{"formula": "Sn3Si2", "sg": "R-3m", "case": "at 2 gigapascals", "xc": "GFN1-xTB (tight binding)", "cell volume per atom [Å³ per atom]": 27.8}
{"formula": "WMoPt2", "sg": "P4/mmm", "xc": "EAM (force field)", "cell volume per atom [Å³ per atom]": 16.2}
{"formula": "Cs2KAuO2", "sg": "P42/mnm", "xc": "r2SCAN+rVV10", "cell volume per atom [Å³ per atom]": 26.2}
{"formula": "Hg2Be3S5", "sg": "R3m", "xc": "r2SCAN+D4", "cell volume per atom [Å³ per atom]": 18.3}
{"formula": "NdHfAl2", "sg": "R-3m", "xc": "DFT (r2SCAN)", "cell volume per atom [Å³ per atom]": 22.2}
{"formula": "PbPtO4", "sg": "P2/m", "xc": "DFT (PBEsol)", "cell volume per atom [Å³ per atom]": 12.3}
{"formula": "PdZn2Al6", "sg": "Immm", "xc": "DFT (r2SCAN)", "cell volume per atom [Å³ per atom]": 17.1}
{"formula": "Li2PdBr5", "sg": "Cmcm", "xc": "r2SCAN+rVV10", "cell volume per atom [Å³ per atom]": 25.6}
{"formula": "Mg2Al2S3Te2", "sg": "P-3m1", "case": "-1.6% biaxial strain parallel to (0001)", "xc": "MACE-MPA-0+D3(BJ) (machine-learned potential)", "cell volume per atom [Å³ per atom]": 23.2}
{"formula": "Ca2RhSb2", "sg": "C2/m", "xc": "r2SCAN+rVV10", "cell volume per atom [Å³ per atom]": 24.7}
{"formula": "Ni3CuIn2", "sg": "P3m1", "xc": "DFT (PBEsol)", "cell volume per atom [Å³ per atom]": 14.3}
{"formula": "NaCaSmBr6", "sg": "P-31c", "xc": "r2SCAN+rVV10", "cell volume per atom [Å³ per atom]": 32.5}
{"formula": "InGa3As2Sb2", "sg": "Amm2", "case": "at 4 gigapascals", "xc": "MS0", "cell volume per atom [Å³ per atom]": 25.6}
{"formula": "Al5NP3Sb", "sg": "Cm", "xc": "DFT (r2SCAN)", "cell volume per atom [Å³ per atom]": 19.4}
{"formula": "Nb3VAs4Te4", "sg": "C2", "xc": "SevenNet-l3i5 (machine-learned potential)", "cell volume per atom [Å³ per atom]": 20.8}
{"formula": "CdSnSb2", "sg": "I-42d", "case": "+1.2% biaxial strain parallel to (100)", "xc": "r2SCAN+rVV10", "cell volume per atom [Å³ per atom]": 34.7}